DFT results

Crystal & Space group & Functional & Remark & Magnetic moment [μB per formula unit] \\
\hline
Co$_{3}$PdPtNi$_{3}$ & No. 69 & MVS & another spin order may be lower & 9.24 \\
MgSc$_{2}$Te$_{4}$ & No. 12 & rev-vdW-DF2 & - & 0.00 \\
Mg$_{3}$Pd$_{4}$Pt$_{2}$Cu$_{3}$ & No. 115 & r²SCAN & - & 0.00 \\
LaB$_{2}$O$_{4}$Cl & No. 2 & r²SCAN+rVV10 & - & 0.00 \\
PbScO$_{2}$F & No. 99 & r²SCAN & - & 0.00 \\
Ca$_{3}$ThPu$_{2}$N$_{6}$ & No. 12 & r²SCAN & - & 8.00 \\
LuHfTaO$_{6}$ & No. 33 & HSE06 & - & 0.00 \\
MoMn$_{2}$Al$_{5}$ & No. 139 & optB86b-vdW & another spin order may be lower & 4.36 \\
CoNi$_{3}$Cu$_{4}$ & No. 42 & r²SCAN & another spin order may be lower & 3.43 \\
SrScO2 & P21/m & r²SCAN & - & 0.00 \\
Fe$_{2}$Mo & No. 194 & LDA & - & 1.18 \\
MoFe3 & P63/mmc & PBEsol & - & 1.08 \\